compound; space group; theory; result
Ca4SiGeO8; F222; HSE06; "density 3.392 g/cm³; mean distance to the nearest neighbour 1.872 Å; lattice constant a 6.243 Å; lattice constant b 9.991 Å; lattice constant c 12.21 Å; mean distance from Ca to its 6 nearest neighbours 2.391 Å"
Sc4Mg5; I4/mmm; r²SCAN; "density 2.36 g/cm³; energy above competing phases 12 meV/atom; cohesive energy 2.77 eV/atom; states at Fermi level 0.62 per eV per atom"
CaPdInGe; R3m; r²SCAN; "density 5.933 g/cm³; mean distance to the nearest neighbour 2.721 Å; lattice constant a 4.457 Å; lattice constant c 16.30 Å; mean distance from the In site to its 3 nearest neighbours 2.653 Å"
TiGeF6; R3; r²SCAN; "density 3.08 g/cm³; energy above competing phases 11 meV/atom; cohesive energy 4.80 eV/atom"
Bi8Se3; R-3m; r²SCAN+rVV10; "density 8.91 g/cm³; energy above competing phases 7 meV/atom; cohesive energy 2.78 eV/atom; states at Fermi level 0.06 per eV per atom"
CrMnRhSi; F-43m; r²SCAN; density 7.74 g/cm³
Cu2ZnGeTeS3; P1; r²SCAN+rVV10; "density 5.02 g/cm³; energy above competing phases 48 meV/atom; cohesive energy 3.66 eV/atom"
Hf4InGaC2; R3m; r²SCAN; "density 11.32 g/cm³; energy above competing phases 105 meV/atom; cohesive energy 6.49 eV/atom; states at Fermi level 0.43 per eV per atom"